Task: estimate the r2SCAN result for HfRh5Ge [P4/mmm].
Answer: real relative permittivity (n² − k²) at 633 nm -1.7 and optical dielectric constant (imaginary part, 633 nm) 18

Task: estimate the r2SCAN result for Y2CoRuAl [Imm2].
Answer: volume per atom 19.5 Å3/atom

Q: What does r2SCAN give for germanium at a substitutional site paired with oxygen in an interstitial position in diamond cubic Si?
A: The association energy for (Ge_Si–Oᵢ) (q = 0) from Ge_Si (q = 0) + Oᵢ (q = 0) (positive means attraction) is 0.00 eV.

Q: What does r2SCAN give for a neutral missing neodymium atom in tetragonal Nd₂CdGe₂ [P4/mbm, #127] (neodymium chemical potential at its upper limit)?
A: The formation energy before geometry optimization is 3.93 eV.

Task: estimate the r2SCAN result for tetragonal Y₃Cu₂CmO₈ [P4mm, #99].
Answer: DFT+SOC formation energy -2.893 eV per atom and D(E_F) with spin-orbit interaction 0.21 per eV per atom

Task: estimate the r2SCAN result for orthorhombic CaCu₄Ga [Cmmm, #65].
Answer: Ca 3d partial density of states at the Fermi level per eV per Ca atom 0.43, Cu 3d partial density of states at the Fermi level per eV per Cu atom 0.11, Ga 4s partial density of states at the Fermi level per eV per Ga atom 0.059 and Ga 4p partial density of states at the Fermi level per eV per Ga atom 0.71

Task: estimate the r2SCAN result for hexagonal Ca₃Ag₃AsP₂ [P6̄2m, #189].
Answer: elastic stiffness C11 124 GPa, elastic stiffness C12 38.6 GPa, elastic stiffness C13 45.9 GPa, elastic stiffness C33 132 GPa and elastic stiffness C44 46.6 GPa

Q: What does r2SCAN+rVV10 with HSE06 band edges give for a niobium-on-molybdenum substitution in 2H-MoSe₂ [P6₃/mmc, #194] (at the chemical potential limit most favorable to the defect)?
A: The formation energy E_f of the defect with charge 0 for a Fermi level at the top of the valence band is 0.34 eV and the formation energy E_f of the defect with charge -1 for a Fermi level at the top of the valence band is 0.43 eV.

Q: What does r2SCAN with spin–orbit coupling give for tetragonal Ni₂RhCu [I4/mmm, #139]?
A: The total spin magnetisation (μ₀M_spin) is 0.57 T.

Task: estimate the r2SCAN+rVV10 shifted to the HSE06 gap result for TlCdCl3 [Pnma].
Answer: RI (long-wavelength limit) 2.01, high-frequency relative permittivity 4.02, refractive index at a wavelength of 589 nm 2.06, birefringence Δn at long wavelengths 0.012, birefringence value (Δn) at λ = 589 nm 0.014 and V_d 25

Q: What does r2SCAN+rVV10 with HSE06 band edges give for I4̄2d CdSnP₂(110)/I4̄2d ZnSnP₂(110) (remark: not checked against measurements)?
A: The ΔE_v (CdSnP₂ relative to ZnSnP₂) is 0.02 eV and the ΔE_c (CdSnP₂ relative to ZnSnP₂) is -0.50 eV.

Task: estimate the r2SCAN result for tetragonal Ba₃ScZn₄ [P4/mmm, #123].
Answer: Ba 5p orbital occupancy per atom 6.0, centre of gravity of the occupied Ba 5p states with respect to the Fermi energy -14.05 eV, Sc 3d orbital occupancy per atom 2.2, centre of gravity of the occupied Sc 3d states with respect to the Fermi energy -1.20 eV, Zn 3d orbital occupancy per atom 10 and centre of gravity of the occupied Zn 3d states with respect to the Fermi energy -7.22 eV

Q: What does CHGNet 0.3.0 (machine-learned potential) give for tetragonal SrNiSi [P4/nmm, #129] (-0.5% (001) biaxial strain) (remark: doubtful: it relaxed to a cell whose proportions differ from the given one's by over 8%)?
A: The lowest zone-center optical phonon frequency (negative if imaginary) is -62.44 cm^-1.

Task: estimate the PBEsol result for CaZn2GaSi [I4mm] (on the lattice of SrZn2GaSi).
Answer: DOS near E_F (about ±0.2 eV) 0.231 states/eV per atom

Q: What does HSE06+BSE give for M'-YTaO₄ (shear strain of +3% between the [010] and [100] directions)?
A: The exciton binding energy (lowest direct state) is 1.089 eV, the lowest dipole-allowed exciton energy is 5.501 eV and the RI at 589 nm (incl. excitons) is 2.183.

Task: estimate the r2SCAN+rVV10 with HSE06 band edges result for an aluminum antisite on the copper site in tetragonal CuAlTe₂ [I4̄2d, #122] (remark: further charges may be stable).
Answer: ε(2+/0) − E_v 1.11 eV, E_c − ε(2+/0) 1.15 eV, ε(0/4-) − E_v 2.22 eV and E_c − ε(0/4-) 0.04 eV